DFT results

compound; space group; case; functional; remark; result
Sc2Rh5SiB2; P4/mbm; -; r²SCAN + spin-orbit coupling; The undoped crystal's own electrons and holes change the coefficient by 10 μV/K or more up to 10²¹ per cm³ at 300 K, up to 10²¹ at 600 K and up to 10²¹ at 900 K, and the second set's often at heavier doping and lower temperature too. Those values, of which some even have their sign reversed, hang on the overlap, and on giving electrons and holes the same relaxation time. r2SCAN can close a real gap. HSE06 gives these bands no gap; "intrinsic S at room temperature (DOS scattering model) -7 uV/K; intrinsic S at T = 600 K (DOS scattering model) -12 uV/K; intrinsic S at T = 900 K (DOS scattering model) -19 uV/K"
Ti4VC5; R-3m; -; DFT-r2SCAN; -; "G 205 GPa; Young modulus 493 GPa"
Zr3Y2Ge4; Pnma; (100)-oriented surface; DFT (LDA); -; work function Φ 3.63 eV
BiSnSb; P3m1; -; r²SCAN+rVV10; -; "Sn 5s contribution to N(EF) in states per eV per Sn atom 0.067; Sn 5p contribution to N(EF) in states per eV per Sn atom 0.44; Bi 6s contribution to N(EF) in states per eV per Bi atom 0.035; Bi 6p contribution to N(EF) in states per eV per Bi atom 0.57; Sb 5s contribution to N(EF) in states per eV per Sb atom 0.065; Sb 5p contribution to N(EF) in states per eV per Sb atom 0.36"